Within PBEsol+DMFT, NbCo3NiAg [R3m] (at 4 GPa) is found to have an electronic heat capacity coefficient γ of 43.416 mJ/(mol K²).
glassy Mg/La-doped HfO₂ (19 cation % Mg and 5 cation % La) was studied in r2SCAN+rVV10 (remark: a learned potential made the glass), where its vibrational entropy at 300 K equals 2.42 k_B per atom and its zero-point energy equals 67.1 meV/atom.
Within r²SCAN, Pd3AuO6 [Cmmm] is found to have an energy above hull of 38 meV/atom, a cohesive energy of 3.68 eV/atom, a states at Fermi level of 0.23 per eV per atom, an unenhanced Sommerfeld coefficient of 5.5 mJ/(mol K²), a density of 8.72 g/cm³ and a formation energy with spin-orbit coupling of -0.406 eV/atom.
nickel disulphide (NiS₂) [P2₁/c] was studied in r2SCAN+rVV10, where its energy above hull equals 109 meV/atom, its cohesive energy equals 4.04 eV/atom, its states at Fermi level equals 0.05 per eV per atom, its unenhanced Sommerfeld coefficient equals 0.33 mJ/(mol K²) and its density equals 4.13 g/cm³. As measured, NiS2 (Pa-3) has a density of 4455 kg/m³.
cesium radium zinc fluoride (Cs₂RaZn₃F₁₂) [R3̄m] was studied in r²SCAN, where its energy above hull equals 11 meV/atom, its cohesive energy equals 3.69 eV/atom, its states at Fermi level equals 0.22 per eV per atom, its unenhanced Sommerfeld coefficient equals 9.4 mJ/(mol K²), its density equals 5.09 g/cm³ and its formation energy with spin-orbit coupling equals -2.703 eV/atom.
Within r²SCAN, CaRh3SnSi [P-6m2] is found to have an energy above hull of 73 meV/atom, a cohesive energy of 5.12 eV/atom, a states at Fermi level of 0.31 per eV per atom, an unenhanced Sommerfeld coefficient of 4.32 mJ/(mol K²), a density of 7.59 g/cm³ and a formation energy with spin-orbit coupling of -0.725 eV/atom.
PdPtCuAl intermetallic [Pmmm] was studied in r²SCAN, where its energy above hull equals 7 meV/atom, its cohesive energy equals 5.01 eV/atom, its states at Fermi level equals 0.16 per eV per atom, its unenhanced Sommerfeld coefficient equals 1.52 mJ/(mol K²), its density equals 11.92 g/cm³ and its formation energy with spin-orbit coupling equals -0.677 eV/atom.
Within r2SCAN+rVV10, CoCrS2 [P-4m2] is found to have a vibrational entropy (50 K) of 8.4 J/(mol K), a vibrational entropy (100 K) of 28.8 J/(mol K), a vibrational entropy (200 K) of 71.6 J/(mol K), a vibrational entropy (298 K) of 104.4 J/(mol K), a vibrational entropy (600 K) of 169.6 J/(mol K) and a vibrational entropy (1000 K) of 219.6 J/(mol K).
Within PBEsol+DMFT, Mg2CrN3 [C2/c] is found to have an electronic heat capacity coefficient γ of 50.520 mJ/(mol K²).
Within r²SCAN, Sr3Pd3Ga8 [C2/m] is found to have an energy above hull of 92 meV/atom, a cohesive energy of 3.47 eV/atom, a states at Fermi level of 0.31 per eV per atom, an unenhanced Sommerfeld coefficient of 10.2 mJ/(mol K²) and a density of 6.82 g/cm³.
Within PET-OMAD-S (machine-learned potential), GaB₂NAs₂ [P3m1] is found to have a lowest optical phonon at the zone centre (negative if imaginary) of 95.02 cm⁻¹, a mean linear thermal expansion coefficient at 300 K of 4.882 10⁻⁶/K, a thermal expansion coefficient across the c axis at 300 K of 5.374 10⁻⁶/K, a thermal expansion coefficient along the c axis at 300 K of 3.898 10⁻⁶/K, a mean Grüneisen parameter at 300 K of 0.867 and a heat capacity at constant pressure at 300 K of 106.62 J/(mol K).
Sc₅Si₂Te₂ [Cmce] was studied in r²SCAN, where its energy above hull equals 1 meV/atom, its cohesive energy equals 4.84 eV/atom, its states at Fermi level equals 0.61 per eV per atom, its unenhanced Sommerfeld coefficient equals 12.96 mJ/(mol K²), its density equals 4.61 g/cm³ and its formation energy with spin-orbit coupling equals -1.058 eV/atom.
Within r²SCAN, Nb₂Ru₅Ir intermetallic [Pbam] is found to have an energy above hull of 27 meV/atom, a cohesive energy of 6.69 eV/atom, a states at Fermi level of 0.99 per eV per atom, an unenhanced Sommerfeld coefficient of 18.56 mJ/(mol K²), a density of 12.6 g/cm³ and a formation energy with spin-orbit coupling of -0.255 eV/atom.
HfMn2AsP [Pmmn] (2 + 2 superlattice) was studied in PBEsol+DMFT, where its electronic heat capacity coefficient γ equals 12.825 mJ/(mol K²).
ZrTi₃Fe₂ intermetallic [P4/mmm] was studied in r²SCAN, where its energy above hull equals 58 meV/atom, its cohesive energy equals 4.94 eV/atom, its states at Fermi level equals 0.91 per eV per atom, its unenhanced Sommerfeld coefficient equals 12.90 mJ/(mol K²) and its density equals 6.17 g/cm³.
α-thorium (Th) was studied in r²SCAN, where its energy above hull equals 0.0 meV/atom, its cohesive energy equals 5.94 eV/atom, its states at Fermi level equals 1.16 per eV per atom, its unenhanced Sommerfeld coefficient equals 2.72 mJ/(mol K²), its density equals 12.04 g/cm³ and its formation energy with spin-orbit coupling equals -0.008 eV/atom. When it is measured, the cohesive energy is 575.3 kJ/mol, or 5.963 eV per atom (enthalpy of atomisation), the Sommerfeld coefficient is 4.32 mJ/(mol K²) (α, A1) and the density is 11.7 g/cm³ (fcc, 293 K).